First-principles data

NbGe in Immm, -1.5% uniaxial strain along [100] | DFT (PBEsol) | DOS near E_F (about ±0.2 eV) 0.355 states/eV per atom | mean Fermi velocity ⟨v_F⟩ 3.071 10⁵ m/s | E_strained − E_unstrained 1.511 meV/atom | uniaxial normal stress (compression negative) -1.466 GPa